compound	space group	method	remark	result
N6Si3Y2	C2/m	PET-OMat-S (machine-learned potential)	-	unit cell volume 279.1 Å³; number of atoms in the cell 22
SnTa3	Pm-3n	PBEsol	-	unit-cell volume 145.8 Å³; number of atoms in the cell 8
CdLi2MgP2	P-4m2	r2SCAN	-	unit cell volume (6 atoms) 109.8 Å³
Y2In3Ga3Sb8	P3m1	PET-OMat-S (machine-learned potential)	-	cell volume 565.1 Å³; number of formula units Z 1
MgRh2Te4	C2/m	r2SCAN	-	cell volume 343.6 Å³; number of atoms in the cell 14
F8Hg2RbTl	P2/m	r2SCAN	-	cell volume V (12 atoms) 198.4 Å³
Fe4Ni15As	P4/mmm	r2SCAN	-	unit cell volume 218.8 Å³; number of atoms in the cell 20; volume per atom 10.94 Å³
RhSb	P213	HSE03	-	unit cell volume (Z = 4) 145.8 Å³
NiTa3O8	Amm2	PBE	-	unit cell volume (24 atoms) 277.0 Å³; volume per atom 11.54 Å³
Ag4AlGa3Te8	P1	PET-OMat-S (machine-learned potential)	-	conventional cell volume 497.4 Å³; number of formula units Z 1
Ba2O5Ta	P1	r2SCAN	-	volume of the unit cell (80 atoms) 1275 Å³; volume per atom 15.94 Å³
chromium(III) tantalate	Cmmm	PBEsol	-	cell volume (12 atoms) 128.4 Å³
C5TaTiW2Zr	P3m1	r2SCAN	-	unit cell volume 109.0 Å³; number of atoms in the cell 10
orthorhombic samarium monoaluminate	-	LAK	-	unit cell volume 213.0 Å³; number of atoms in the cell 20; volume per atom 10.65 Å³
AgLaO7Ta2	P4/mmm	PBEsol	-	cell volume (11 atoms) 159.6 Å³
rhodium(II) oxide	P42/mmc	r2SCAN	-	volume of the conventional unit cell (4 atoms) 45.32 Å³
Ge4IrPt3	C2/m	HSE12s	-	unit cell volume 261.4 Å³; number of formula units Z 2
Fe6Ni2Pt	C2/m	PBEsol	-	cell volume (Z = 2) 208.4 Å³; volume per atom 11.58 Å³
Br2CsFGe	Cm	r²SCAN+rVV10	-	unit-cell volume 312.9 Å³; number of atoms in the cell 10
InN4PZn2	Pmn21	r²SCAN+rVV10	-	conventional cell volume 182.7 Å³; number of formula units Z 2
Li3LuSc2Te6	P-31m	LDA	-	unit-cell volume (Z = 1) 291.6 Å³; volume per atom 24.30 Å³
TiSiO4	Cmmm	PBE	-	unit cell volume 112.5 Å³; number of formula units Z 2
BaCs2Ge4	I-42m	r2SCAN	-	volume of the unit cell 561.1 Å³; number of atoms in the cell 14; volume per atom 40.08 Å³
BiCrO3	P4mm	MACE-MPA-0 (machine-learned potential)	not the ground state	volume of the unit cell 63.22 Å³; number of atoms in the cell 5; volume per atom 12.64 Å³
AsS2	P42nm	rev-vdW-DF2	-	volume of the conventional unit cell (24 atoms) 658.1 Å³
NbAs	P4/nmm	WC	-	cell volume (4 atoms) 67.66 Å³; volume per atom 16.91 Å³
FeNO4	C2	PET-OMat-S (machine-learned potential)	-	unit cell volume 150.8 Å³; number of atoms in the cell 12
CdLi2Se4Si	I-42m	HSE06	-	conventional cell volume 382.7 Å³; number of formula units Z 2
Ag2Al3Sr	P6/mmm	HSE06	-	cell volume V 122.3 Å³; number of formula units Z 1
YScZn6	P4/mmm	r2SCAN	-	volume of the conventional unit cell (Z = 1) 141.4 Å³
PdCr2C2	Immm	PBE	-	volume of the conventional unit cell (20 atoms) 205.4 Å³
FeCo	Pm-3m	PBEsol	-	unit-cell volume (Z = 1) 21.89 Å³; volume per atom 10.94 Å³